Simulation summary

r²SCAN predicts that Ba3RhPt6B2 (R-3m, rhombohedral) has a reflectivity (450 nm) of 46 %, a reflectivity (550 nm) of 47 %, a reflectivity (633 nm) of 53 % and a reflectivity (650 nm) of 54 %.

r²SCAN predicts that ordered PdGa0.75Al0.25 (R3, rhombohedral) has a reflectivity (450 nm) of 53 %, a reflectivity (550 nm) of 60 %, a reflectivity (633 nm) of 53 % and a reflectivity (650 nm) of 53 %.